DFT results

crystal  space group  functional  result
Ga2Al3As5  No. 44  TM  conventional cell volume 451.8 Å³; number of atoms in the cell 20; volume per atom 22.59 Å³
Al2Zn2N2SO  No. 6  r2SCAN  conventional cell volume (8 atoms) 103.1 Å³; volume per atom 12.89 Å³
zinc germanate  No. 121  PBEsol  conventional cell volume 183.6 Å³; number of atoms in the cell 14
CdMgSSe  R3m  PBEsol  conventional cell volume (hexagonal axes) 304.4 Å³; number of formula units Z 3; volume per atom 25.37 Å³
SnRbCl2I  No. 11  HSE06  conventional cell volume (10 atoms) 390.6 Å³; volume per atom 39.06 Å³
RuIr  No. 166  PBE  conventional cell volume (hexagonal axes, 6 atoms) 84.84 Å³; volume per atom 14.14 Å³
AlAg2  I4/mmm  optB88-vdW  conventional cell volume 100.9 Å³; number of atoms in the cell 6
TaZn2N3  No. 36  r2SCAN+rVV10  conventional cell volume (24 atoms) 298.6 Å³
AlZr4N2  No. 194  r2SCAN  conventional cell volume (Z = 2) 229.7 Å³
Yb2O3  P-3m1  r2SCAN  conventional cell volume (5 atoms) 63.85 Å³
Cd8Co4Ca3  No. 139  PBE  conventional cell volume (Z = 4) 1213 Å³; volume per atom 20.21 Å³
Al4Cu3Ru  No. 123  MACE-MPA-0 (machine-learned potential)  conventional cell volume (8 atoms) 106.3 Å³; volume per atom 13.29 Å³